Simulation summary

PBEsol predicts that RbKSe in F-43m has a unit cell volume (Z = 4) of 474.6 Å³.
HSE06 gives MgPb2S3 in P-3m1 a unit cell volume (Z = 1) of 141.0 Å³.
r2SCAN gives the europium cobalt phosphide EuCo₄P₃ in P4/mmm, no. 123 a unit cell volume (Z = 1) of 109.6 Å³.
MACE-MPA-0 (machine-learned potential) gives intermetallic Hf₃Ni₄Zn₂ in C2/m, no. 12 a unit cell volume (18 atoms) of 273.2 Å³.
optB88-vdW gives the platinum telluride PtTe in R-3m, no. 166 a unit cell volume (hexagonal axes) of 294.9 Å³ and a number of formula units Z of 6.
PET-MAD-S 1.6 (machine-learned potential) predicts that Ag₃Ba₂Se₂P₂ in I4/mmm, no. 139 has a unit cell volume (Z = 2) of 466.1 Å³.
vdW-DF3-opt1 predicts that WS₂O in Cmme, no. 67 has a unit cell volume of 361.9 Å³, a number of formula units Z of 4 and a volume per atom of 22.62 Å³.
LAK gives diamond-cubic germanium a unit cell volume (8 atoms) of 194.0 Å³.
MACE-MPA-0 (machine-learned potential) gives the cadmium magnesium oxide CdMg₂O₃ in P3m1, no. 156 a unit cell volume (Z = 2) of 164.5 Å³.
PBE predicts that GaAlNAs in Pc, no. 7 has a unit cell volume (Z = 4) of 287.0 Å³.
GAM predicts that stannite-type SnCdCu₂Te₄ has a unit cell volume of 534.6 Å³, a number of formula units Z of 2 and a volume per atom of 33.41 Å³.
PBEsol predicts that rock-salt lanthanum monoantimonide has a unit cell volume of 268.6 Å³ and a number of atoms in the cell of 8.
r²SCAN+rVV10 predicts that PrKGeSe₄ in P2₁, no. 4 has a unit cell volume (14 atoms) of 408.4 Å³.
r²SCAN+rVV10 predicts that cubic cesium hexabromostannate(IV) has a unit cell volume (Z = 4) of 1252 Å³.
PBEsol gives In₅B₃N₈ in Cmm2, no. 35 a unit cell volume of 358.3 Å³, a number of atoms in the cell of 32 and a volume per atom of 11.20 Å³.
r²SCAN+rVV10 gives the manganese aluminum boride MnAlB in Cmmm, no. 65 a unit cell volume (Z = 4) of 129.9 Å³.
r2SCAN predicts that the zirconium molybdenum carbide Zr₃MoC₄ in R-3m, no. 166 has a unit cell volume (hexagonal axes) of 294.6 Å³ and a number of atoms in the cell of 24.
r²SCAN+rVV10 gives the gallium ruthenium oxide Ga₂RuO₇ in Pa-3, no. 205 a unit cell volume (Z = 4) of 530.0 Å³ and a volume per atom of 13.25 Å³.
SCAN gives the tungsten tantalum silicide WTaSi₂ in P-6m2, no. 187 a unit cell volume of 60.53 Å³, a number of formula units Z of 1 and a volume per atom of 15.13 Å³.
r²SCAN+D3(BJ)-ATM gives the lithium strontium bromide Li₂SrBr₄ in C2/m, no. 12 a unit cell volume (Z = 2) of 420.8 Å³.
PBEsol gives BaO2 in Immm a unit cell volume of 106.7 Å³, a number of atoms in the cell of 6 and a volume per atom of 17.78 Å³.
PBEsol gives intermetallic PdPtTlIn in Cmcm, no. 63 a unit cell volume of 299.8 Å³, a number of atoms in the cell of 16 and a volume per atom of 18.74 Å³.
OFR2 predicts that the lutetium aluminum nitride Lu₃AlN in Pm-3m, no. 221 has a unit cell volume (Z = 1) of 96.17 Å³.
MACE-MPA-0+D3(BJ) (machine-learned potential) predicts that Ga₂TeSe in P3m1, no. 156 has a unit cell volume of 429.9 Å³ and a number of formula units Z of 4.